Calculated properties

* Sr₂RhIrO₆ [C2/m, no. 12], (010) surface, Sr₂RhIrO₆ termination above Sr₂RhIrO₆: r2SCAN azimuthally averaged tensile surface stress -0.4 N/m